Simulation summary

orthorhombic silver gallium disulfide by r2SCAN meta-GGA → shear modulus 21.1 GPa, Young's modulus (Y) 57.4 GPa, Poisson ratio 0.36, mass per unit volume 4.65 g/cm³, bulk modulus of elasticity 67.2 GPa, universal anisotropic index 0.21 [measured: AgGaS2 (I-42d): shear modulus = 19 GPa, Young's modulus = 52 GPa, Poisson's ratio = 0.37; AgGaS2 (chalcopyrite, I-42d): density = 4.72 g/cm³ (X-ray), bulk modulus = 67 GPa]